Simulation summary

Within DFT (r2SCAN), KAuS (No. 51) is found to have a cell volume (6 atoms) of 167.4 Å³.
Ti₃PdAl₂ (No. 65) was studied in SevenNet-0 (machine-learned potential), where its cell volume (12 atoms) equals 192.4 Å³ and its volume per atom equals 16.04 Å³.
Sn3Se2Te (I4/mmm) was studied in PET-OMat-S (machine-learned potential), where its cell volume equals 354.7 Å³ and its number of formula units Z equals 2.
Within r2SCAN+rVV10, V₂ReO₆Cl₂ (No. 164) is found to have a cell volume (Z = 1) of 174.8 Å³ and a volume per atom of 15.89 Å³.
GaBAsSb (No. 160) was studied in rev-vdW-DF2, where its cell volume (hexagonal axes) equals 242.2 Å³ and its number of atoms in the cell equals 12.
Within MACE-MPA-0 (machine-learned potential), ordered Sn₀.₂₅Si₀.₇₅C (No. 215) is found to have a cell volume of 94.13 Å³, a number of atoms in the cell of 8 and a volume per atom of 11.77 Å³.
MgIn₁₁ (No. 123) was studied in DFT (r2SCAN), where its cell volume (12 atoms) equals 307.8 Å³.
Within r2SCAN+rVV10, HgReO₄ (mercurous perrhenate) (No. 14) is found to have a cell volume of 392.9 Å³ and a number of formula units Z of 4.
Within DFT (r2SCAN), Sc₂Pd₃Sn (No. 164) is found to have a cell volume of 106.0 Å³ and a number of atoms in the cell of 6.
NaBVO₄ (No. 82) was studied in HISS, where its cell volume (Z = 2) equals 168.7 Å³.
BaCaHf₂O₆ (No. 123) was studied in MACE-MPA-0 (machine-learned potential), where its cell volume (10 atoms) equals 143.2 Å³ and its volume per atom equals 14.32 Å³.
Lu3ZrS4 (Pm-3m) was studied in DFT (PBE), where its cell volume (8 atoms) equals 152.9 Å³.